Computed values

formula	symmetry	case	method	remark	result
α-Al2O3	R-3c	C on Al's site next to a vacancy of Al	PBE0	v_Al(+2) can rearrange into a lower defect; the host may rearrange around v_Al(+2); v_Al can rearrange into a lower defect	binding energy E_b (C_Al^• + V_Al^•• ⇌ (C_Al–V_Al)^•••, energy cost of separating the pair) 0.70 eV
monoclinic hafnium oxide	P21/c	La–Mg complex (La_Hf–Mg_Hf)	HSE	the host may rearrange around La_Hf–Mg_Hf(+2); the host may rearrange around La_Hf(+1); the host may rearrange around Mg_Hf(+1)	binding energy E_b (La_Hf^• + Mg_Hf^• ⇌ (La_Hf–Mg_Hf)^••, energy cost of separating the pair) 0.53 eV
InGaZnO4 (IGZO)	P2/m	F–Li complex (F_O–Li_Zn), alloy in an ordered configuration	HSE	-	binding energy E_b (F_O^• + Li_Zn^• ⇌ (F_O–Li_Zn)^••, energy cost of separating the pair) 0.10 eV; binding energy E_b (F_O^• + Li_Zn^× ⇌ (F_O–Li_Zn)^•, energy cost of separating the pair) 0.24 eV; binding energy E_b (F_O^• + Li_Zn′ ⇌ (F_O–Li_Zn)^×, energy cost of separating the pair) 0.67 eV
α-quartz silica	P3221	S–Zr complex (S_O–Zr_Si)	HSE	some electrons of S_O–Zr_Si(-2) may be the host's own	binding energy E_b (Fermi energy at the conduction band edge, energy cost of separating the pair) 1.28 eV
silicon-I	-	Ge–vacancy pair (Ge_Si–V_Si)	HSE	the host may rearrange around Ge_Si–v_Si(-2); the host may rearrange around v_Si(-2)	binding energy E_b (Ge_Si^× + V_Si′′ ⇌ (Ge_Si–V_Si)′′, energy cost of separating the pair) 0.18 eV
wurtzite ZnO	P63mc	Mg on Zn's site next to Na on Zn's site	HSE	a level of Na_Zn may be missing	binding energy E_b (Mg_Zn^× + Na_Zn′ ⇌ (Mg_Zn–Na_Zn)′, energy cost of separating the pair) -0.01 eV
2H-tungsten disulfide	P63/mmc	Cl–N complex (Cl_S–N_S)	r²SCAN	-	binding energy E_b (Cl_S^• + N_S′ ⇌ (Cl_S–N_S)^×, energy cost of separating the pair) 0.76 eV
monoclinic gallium oxide	-	C–Li complex (C_O–Li_i)	r²SCAN	the host may rearrange around C_O–Li_i(+4)	binding energy E_b (C_O^••• + Li_i^• ⇌ (C_O–Li_i)^••••, energy cost of separating the pair) -0.87 eV